With HSE06, on the structure from r2SCAN, we obtain for orthorhombic ScOCl (Pmmn, #59) an ε∞ (HSE06) of 3.16.